Q: What does DFT (r2SCAN) give for AlB2-type zirconium boride?
A: The dimensionless electron–phonon coupling (EPC) strength λ is 0.13, the proportion of the total e-ph coupling strength λ carried by the three lowest-lying branches is 52 %, the critical temperature for superconductivity is 0.00 K, the superconducting Tc from anisotropic theory is 0.00 K, the Sommerfeld constant γ including the electron-phonon factor (1 + λ) is 0.72 mJ/(K² mol of formula units) and the DOS at E_F summed over both spin channels is 0.09 per eV per atom.
Experiment gives it a Sommerfeld coefficient of 0.93 mJ/(mol K²).

Q: What does DFT (r2SCAN) give for dipalladium silicide (Pd2Si) (Pnma, no. 62)?
A: The dimensionless electron–phonon coupling (EPC) strength λ is 0.32, the proportion of the total e-ph coupling strength λ carried by the three lowest-lying branches is 36 %, the critical temperature for superconductivity is 0.00 K, the superconducting Tc from anisotropic theory is 0.11 K, the Sommerfeld constant γ including the electron-phonon factor (1 + λ) is 1.7 mJ/(K² mol of formula units) and the DOS at E_F summed over both spin channels is 0.18 per eV per atom.
Experiment gives Pd2Si (P-62m) a Sommerfeld coefficient of 1.659 mJ/(mol K²) (low-temperature specific heat).

Task: estimate the DFT (r2SCAN) result for 4H-metallic silver.
Answer: dimensionless electron–phonon coupling (EPC) strength λ 0.15, proportion of the total e-ph coupling strength λ carried by the three lowest-lying branches 25 %, critical temperature for superconductivity 0.00 K, superconducting Tc from anisotropic theory 0.00 K, Sommerfeld constant γ including the electron-phonon factor (1 + λ) 0.72 mJ/(K² mol of formula units) and DOS at E_F summed over both spin channels 0.27 per eV per atom
In the lab, Ag (Fm-3m) shows an electron–phonon coupling constant of 0.11 (tunnelling) and a Sommerfeld coefficient of 0.646 mJ/(mol K²) (low-temperature specific heat).